tetragonal Ca<sub>3</sub>Mg<sub>2</sub>V<sub>3</sub>O<sub>12</sub> (I4<sub>1</sub>/acd) by HSE06 → computed bandgap 2.07 eV
monoclinic CuInSn (P2/m), in the unit cell of AgInSn by HSE06 → computed bandgap 0.00 eV